Calculated properties

| Compound | Space group | System | Theory | Result | measured |
|---|---|---|---|---|---|
| zinc-blende ZnSe | F-43m | +2% uniaxial strain along [111] | GGA-PBE | strain energy E$_s$ 3.187 meV atom⁻¹; σ (uniaxial, tension positive) 1.707 GPa | - |
| Ti$_2$TcIr | No. 225 | - | GGA-PBEsol | average volume per atom 14.4 A^3/atom | - |
| CaAu4Zn2 | I4/mmm | - | r²SCAN | average volume per atom 18.2 A^3/atom | - |
| antifluorite lithium sulphide | No. 225 | -3% uniaxial strain along [111] | GGA-PBEsol | lowest optical-branch frequency at the BZ center (negative for an imaginary mode) 336.8 cm⁻¹; direction-averaged lattice contribution to the thermal conductivity at 300 K 14.03 W m⁻¹ K⁻¹; basal-plane (⊥ c) lattice thermal conductivity at T = 300 K 13.64 W m⁻¹ K⁻¹; c-axis phonon thermal conductivity κ$_{ph}$ at T = 300 K 14.79 W m⁻¹ K⁻¹; mean phonon thermal conductivity κ$_{ph}$ at 300 K, excluding phonon-isotope scattering 14.61 W m⁻¹ K⁻¹ | - |
| AlAg | No. 166 | - | r²SCAN | DOS within ~0.2 eV of E$_F$ 0.293 states/eV per atom; ⟨v$_F$⟩ 10.53 10⁵ m/s; ħω_p (directional average) 8.034 eV; bare in-plane plasma frequency ω$_p$,ab 8.468 eV; Drude plasma energy ħω_p along the c axis 7.085 eV; ρ × λ (directional average) 9.134 10⁻¹⁶ Ω m² | - |
| TaVS5 | Pmm2 | sheet, 2 layers | PBE+D3(BJ) | energy of cleavage 0.29 J/m2 | - |
| NiAuF$_6$ | No. 2 | - | r2SCAN+U | average volume per atom 12.5 A^3/atom | - |
| AlB2-type niobium diboride | No. 191 | -2% uniaxial strain along [11-20] | GGA-PBEsol | cell length c 3.314 angstrom; density 7.042 g/cm³; mean distance to the closest neighbouring atom 1.981 angstrom; shortest Nb–neighbor distance in the first coordination shell 2.418 angstrom; distance from Nb to its farthest first-shell neighbor 2.440 angstrom; strain averaged over the two transverse directions 0.482 % | unstrained NbB2 (hexagonal, P6/mmm): density 6.8 g/cm³ (298 K); unstrained NbB2 (ε, AlB2 type, P6/mmm): a = 3.089, c = 3.3 Å |
| alpha-Sr$_2$CrO$_4$ | - | start: r²SCAN | G₀W₀@r2SCAN | CBM exchange splitting ΔE$_{ex}$ (G₀W₀/r²SCAN) 0.00 eV; energy separation between the spin-up and spin-down valence band maxima in single-shot GW starting from r2SCAN 0.00 eV | - |
| LaRu$_2$P$_2$ | No. 139 | on the lattice of LaNi2P2 | WC | calculated electronic band gap 0.00 eV | unstrained LaRu2P2 (I4/mmm): band gap 0 eV (a metal, no gap) |
| BaPt2 | Fd-3m | - | r2SCAN, from the optical spectrum | plasma frequency ω$_p$ of the free electrons 3.37 eV | - |
| Y$_2$Co$_9$Ni$_6$Cu$_2$ | No. 166 | j: 0.44, double counting: fixed, kelvin: 600 | PBEsol+DMFT at 600 K with J = 0.44 eV and a fixed double counting | magnetic-ion contribution to the states at the poorer edge of the DMFT gap (0 if there is no gap or a wide band sets it) 0.0 % | - |